We ran r2SCAN+rVV10 on orthorhombic Bi1 Ga1 La2 (Cmcm) and found that its absolute value of the nuclear quadrupole coupling constant of bismuth is 1.84 MHz and its highest zero-field quadrupole resonance frequency of the Bi nuclei is 0.296 MHz.
We ran r²SCAN on hexagonal La1 Ru3 Si2 (P6/mmm) and found that its absolute value of the nuclear quadrupole coupling constant of ruthenium is 83.3 MHz, its highest zero-field quadrupole resonance frequency of the Ru nuclei is 22.7 MHz, its EFG tensor eigenvalue V_zz for Si is -0.05 ×10²¹ V/m² and its asymmetry parameter η of the Si EFG tensor is 0.00.
We ran r²SCAN on tetragonal Ba2 Ir3 Pd1 Sn4 (P-4m2) and found that its absolute value of the nuclear quadrupole coupling constant of palladium is 162 MHz and its highest zero-field quadrupole resonance frequency of the Pd nuclei is 48.5 MHz.
We ran r²SCAN on rhombohedral At1 Ca2 N1 (R-3m) and found that its absolute value of the nuclear quadrupole coupling constant of nitrogen is 0.336 MHz, its highest zero-field quadrupole resonance frequency of the N nuclei is 0.252 MHz, its EFG tensor eigenvalue V_zz for At is 58.5 ×10²¹ V/m² and its asymmetry parameter η of the At EFG tensor is 0.00.
We ran r2SCAN+rVV10 on orthorhombic As1 Cs2 Cu1 (Cmcm) and found that its absolute value of the nuclear quadrupole coupling constant of copper is 50.9 MHz, its highest zero-field quadrupole resonance frequency of the Cu nuclei is 25.6 MHz, its EFG tensor eigenvalue V_zz for As is 1.28 ×10²¹ V/m², its asymmetry parameter η of the As EFG tensor is 0.83, its absolute value of the nuclear quadrupole coupling constant of arsenic is 9.62 MHz and its highest zero-field quadrupole resonance frequency of the As nuclei is 5.33 MHz.
We ran r²SCAN on BaGa4Sb2O12 (I4/m) and found that its absolute value of the nuclear quadrupole coupling constant of gallium is 10.4 MHz, its highest zero-field quadrupole resonance frequency of the Ga nuclei is 5.29 MHz, its EFG tensor eigenvalue V_zz for Sb is 4.87 ×10²¹ V/m², its asymmetry parameter η of the Sb EFG tensor is 0.12, its absolute value of the nuclear quadrupole coupling constant of antimony is 64.0 MHz and its highest zero-field quadrupole resonance frequency of the Sb nuclei is 19.1 MHz.
We ran r²SCAN on pyrite-type NiS2 (Pa-3) and found that its absolute value of the nuclear quadrupole coupling constant of sulfur is 34.4 MHz and its highest zero-field quadrupole resonance frequency of the S nuclei is 17.2 MHz.
We ran r²SCAN on SrPd2Al2 (I4/mmm) and found that its absolute value of the nuclear quadrupole coupling constant of palladium is 45.2 MHz, its highest zero-field quadrupole resonance frequency of the Pd nuclei is 13.6 MHz, its EFG tensor eigenvalue V_zz for Al is -0.62 ×10²¹ V/m², its asymmetry parameter η of the Al EFG tensor is 0.00, its absolute value of the nuclear quadrupole coupling constant of aluminum is 2.20 MHz and its highest zero-field quadrupole resonance frequency of the Al nuclei is 0.661 MHz.
We ran r²SCAN on HfTiPd4 (C2/m) and found that its absolute value of the nuclear quadrupole coupling constant of titanium is 8.48 MHz and its highest zero-field quadrupole resonance frequency of the Ti nuclei is 1.78 MHz.
When monoclinic La1 Mg4 Sc1 (Cm) is calculated with r²SCAN, the absolute value of the nuclear quadrupole coupling constant of scandium is 7.70 MHz and the highest zero-field quadrupole resonance frequency of the Sc nuclei is 1.59 MHz.
When CsNaSnI6 (P312) is calculated with r2SCAN+rVV10, the absolute value of the nuclear quadrupole coupling constant of iodine is 1001 MHz and the highest zero-field quadrupole resonance frequency of the I nuclei is 299 MHz.
We ran r2SCAN+rVV10 on tetragonal Bi5 Ca2 La1 (I4/mmm) and found that its absolute value of the nuclear quadrupole coupling constant of lanthanum is 7.50 MHz and its highest zero-field quadrupole resonance frequency of the La nuclei is 1.61 MHz.
We ran r²SCAN on orthorhombic Mg1 Sc1 Sn1 Zn1 (Pmmm) and found that its absolute value of the nuclear quadrupole coupling constant of magnesium is 3.64 MHz, its highest zero-field quadrupole resonance frequency of the Mg nuclei is 0.997 MHz, its EFG tensor eigenvalue V_zz for Zn is -3.69 ×10²¹ V/m², its asymmetry parameter η of the Zn EFG tensor is 0.74, its absolute value of the nuclear quadrupole coupling constant of zinc is 10.9 MHz and its highest zero-field quadrupole resonance frequency of the Zn nuclei is 3.01 MHz.
We ran r²SCAN on tetragonal La1 Nb1 O1 P1 (P4/nmm) and found that its absolute value of the nuclear quadrupole coupling constant of niobium is 49.6 MHz, its highest zero-field quadrupole resonance frequency of the Nb nuclei is 8.27 MHz, its EFG tensor eigenvalue V_zz for P is -0.62 ×10²¹ V/m², its asymmetry parameter η of the P EFG tensor is 0.00, its EFG tensor eigenvalue V_zz for O is 1.08 ×10²¹ V/m² and its asymmetry parameter η of the O EFG tensor is 0.00.
When tetragonal B2 Cr1 Mo1 (I41md) is calculated with r²SCAN, the absolute value of the nuclear quadrupole coupling constant of chromium is 4.05 MHz and the highest zero-field quadrupole resonance frequency of the Cr nuclei is 2.03 MHz.
When orthorhombic Li1 Mg1 O4 P1 (Pnma) is calculated with r²SCAN, the absolute value of the nuclear quadrupole coupling constant of magnesium is 5.50 MHz, the highest zero-field quadrupole resonance frequency of the Mg nuclei is 1.64 MHz, the EFG tensor eigenvalue V_zz for P is -1.45 ×10²¹ V/m² and the asymmetry parameter η of the P EFG tensor is 0.52.
When orthorhombic Se4 Sn1 Sr1 Zn1 (Ama2) is calculated with r2SCAN+rVV10, the absolute value of the nuclear quadrupole coupling constant of zinc is 9.06 MHz, the highest zero-field quadrupole resonance frequency of the Zn nuclei is 2.48 MHz, the EFG tensor eigenvalue V_zz for Sn is -5.98 ×10²¹ V/m² and the asymmetry parameter η of the Sn EFG tensor is 0.24.
We ran r2SCAN+rVV10 on trigonal Br6 Ca1 Ge1 Pb1 (P-31c) and found that its absolute value of the nuclear quadrupole coupling constant of bromine is 136 MHz and its highest zero-field quadrupole resonance frequency of the Br nuclei is 76.3 MHz.
When orthorhombic ordered Cs0.5Li0.5BiSe2 (Cmcm) is calculated with r2SCAN+rVV10, the absolute value of the nuclear quadrupole coupling constant of lithium is 0.091 MHz, the highest zero-field quadrupole resonance frequency of the Li nuclei is 0.047 MHz, the EFG tensor eigenvalue V_zz for Bi is 2.87 ×10²¹ V/m², the asymmetry parameter η of the Bi EFG tensor is 0.33, the absolute value of the nuclear quadrupole coupling constant of bismuth is 29.2 MHz and the highest zero-field quadrupole resonance frequency of the Bi nuclei is 4.83 MHz.
We ran r²SCAN on Sr3SF3 (R-3) and found that its absolute value of the nuclear quadrupole coupling constant of sulfur is 1.53 MHz, its highest zero-field quadrupole resonance frequency of the S nuclei is 0.765 MHz, its EFG tensor eigenvalue V_zz for F is -0.80 ×10²¹ V/m² and its asymmetry parameter η of the F EFG tensor is 0.15.
We ran r²SCAN on trigonal As2 Cr1 Hf1 (P-3m1) and found that its absolute value of the nuclear quadrupole coupling constant of chromium is 5.57 MHz, its highest zero-field quadrupole resonance frequency of the Cr nuclei is 2.79 MHz, its EFG tensor eigenvalue V_zz for As is 1.36 ×10²¹ V/m², its asymmetry parameter η of the As EFG tensor is 0.00, its absolute value of the nuclear quadrupole coupling constant of arsenic is 10.2 MHz and its highest zero-field quadrupole resonance frequency of the As nuclei is 5.10 MHz.
We ran r2SCAN+U on tetragonal Ce1 Cr1 O6 Zr1 (P42nm) and found that its absolute value of the nuclear quadrupole coupling constant of zirconium is 31.6 MHz and its highest zero-field quadrupole resonance frequency of the Zr nuclei is 9.44 MHz.
When tetragonal Ga2 Mg1 S4 (I-42m) is calculated with r²SCAN, the absolute value of the nuclear quadrupole coupling constant of gallium is 1.77 MHz, the highest zero-field quadrupole resonance frequency of the Ga nuclei is 0.887 MHz, the EFG tensor eigenvalue V_zz for S is -11.6 ×10²¹ V/m², the asymmetry parameter η of the S EFG tensor is 0.65, the absolute value of the nuclear quadrupole coupling constant of sulfur is 19.5 MHz and the highest zero-field quadrupole resonance frequency of the S nuclei is 10.4 MHz.
When Ca2Pd5Zn2Bi (P4/mbm) is calculated with r²SCAN, the absolute value of the nuclear quadrupole coupling constant of zinc is 20.6 MHz, the highest zero-field quadrupole resonance frequency of the Zn nuclei is 6.15 MHz, the EFG tensor eigenvalue V_zz for Bi is 21.9 ×10²¹ V/m², the asymmetry parameter η of the Bi EFG tensor is 0.00, the absolute value of the nuclear quadrupole coupling constant of bismuth is 223 MHz and the highest zero-field quadrupole resonance frequency of the Bi nuclei is 37.2 MHz.
When C26H34Br2N2 (P-1) is calculated with r2SCAN+rVV10, the absolute value of the nuclear quadrupole coupling constant of bromine is 542 MHz and the highest zero-field quadrupole resonance frequency of the Br nuclei is 271 MHz.
We ran r²SCAN on HfZrPdAu (P4mm) and found that its absolute value of the nuclear quadrupole coupling constant of zirconium is 15.1 MHz, its highest zero-field quadrupole resonance frequency of the Zr nuclei is 4.54 MHz, its EFG tensor eigenvalue V_zz for Pd is -8.37 ×10²¹ V/m², its asymmetry parameter η of the Pd EFG tensor is 0.00, its absolute value of the nuclear quadrupole coupling constant of palladium is 134 MHz and its highest zero-field quadrupole resonance frequency of the Pd nuclei is 40.1 MHz.
We ran r2SCAN+U on triclinic H2 Mo1 Np1 O6 (P-1) and found that its absolute value of the nuclear quadrupole coupling constant of hydrogen is 0.272 MHz and its highest zero-field quadrupole resonance frequency of the H nuclei is 0.209 MHz.
We ran r²SCAN on tetragonal Cu3 Sb4 Sr2 Zn1 (P-4m2) and found that its absolute value of the nuclear quadrupole coupling constant of zinc is 3.73 MHz and its highest zero-field quadrupole resonance frequency of the Zn nuclei is 1.12 MHz.
When LaZnIn3 (I-4m2) is calculated with r²SCAN, the absolute value of the nuclear quadrupole coupling constant of zinc is 10.9 MHz and the highest zero-field quadrupole resonance frequency of the Zn nuclei is 3.27 MHz.
We ran r2SCAN+rVV10 on rhombohedral Cl1 Lu1 O1 (R-3m) and found that its absolute value of the nuclear quadrupole coupling constant of oxygen is 1.01 MHz, its highest zero-field quadrupole resonance frequency of the O nuclei is 0.303 MHz, its EFG tensor eigenvalue V_zz for Cl is 0.69 ×10²¹ V/m², its asymmetry parameter η of the Cl EFG tensor is 0.00, its absolute value of the nuclear quadrupole coupling constant of chlorine is 1.36 MHz and its highest zero-field quadrupole resonance frequency of the Cl nuclei is 0.679 MHz.
When tetragonal Au3 Ba2 Sb1 Sn4 (P-4m2) is calculated with r²SCAN, the absolute value of the nuclear quadrupole coupling constant of antimony is 255 MHz and the highest zero-field quadrupole resonance frequency of the Sb nuclei is 76.6 MHz.
When tetragonal Ca1 Cr2 O6 S2 Sr4 (P-4m2) is calculated with r²SCAN, the absolute value of the nuclear quadrupole coupling constant of chromium is 24.4 MHz, the highest zero-field quadrupole resonance frequency of the Cr nuclei is 12.2 MHz, the EFG tensor eigenvalue V_zz for S is 2.36 ×10²¹ V/m², the asymmetry parameter η of the S EFG tensor is 0.23, the absolute value of the nuclear quadrupole coupling constant of sulfur is 3.95 MHz and the highest zero-field quadrupole resonance frequency of the S nuclei is 1.99 MHz.